First-principles data

crystal	space group	system	method	lowest Γ-point phonon frequency excluding acoustic modes (imaginary reported as negative) [cm⁻¹]
GaAl3As3Sb	P3m1	+2.4% biaxial strain in the (0001) plane	HSE06	48.20
AlCu2Pt2	I4/mmm, #139	on the lattice of Co2Cu2Al	PET-OMat-S (machine-learned potential)	112.7